First-principles data

Formula & Symmetry & Functional & Result \\
\hline
intermetallic CdYSn2 & P4/mmm & PET-MAD-S 1.6 (machine-learned potential) & volume of the conventional unit cell (4 atoms) 98.71 Å³ \\
intermetallic Co2NiCu & P3m1 & DFT (PBEsol) & volume of the conventional unit cell 42.46 Å³; number of atoms in the cell 4 \\
Co2Zr3Ge4 & C2/m & DFT (r2SCAN) & volume of the conventional unit cell (Z = 2) 293.8 Å³; volume per atom 16.32 Å³ \\
Fe6PtAg & P4/mmm & EAM (force field) & volume of the conventional unit cell 102.1 Å³; number of formula units Z 1 \\